First-principles data

Q: What does r2SCAN+rVV10 give for FeZr₆Cl₁₄ (Cmce)?
A: The energy separation between the two highest valence bands is 0.00 eV.

Q: What does r²SCAN give for KTl (Cmce)?
A: The energy separation between the two highest valence bands is 0.00 eV.

Q: What does r²SCAN give for KBC₄N₄ (I4₁/a)?
A: The energy separation between the two highest valence bands is 0.00 eV.

Task: estimate the r²SCAN result for BaCu₃GaS₄ (P3₂21).
Answer: energy separation between the two highest valence bands 0.00 eV

Q: What does r²SCAN give for Pb₂PtO₄ (Pbam)?
A: The energy separation between the two highest valence bands is 0.00 eV.

Q: What does r2SCAN+rVV10 give for C6H14F4N2O2Zr (P-1)?
A: The energy separation between the two highest valence bands is 0.00 eV.

Q: What does r²SCAN give for NH₄Li₂Be₂F₇ (Pnma)?
A: The energy separation between the two highest valence bands is 0.00 eV.

Q: What does r²SCAN give for Pb₃GeO₅ (P2₁)?
A: The energy separation between the two highest valence bands is 0.11 eV.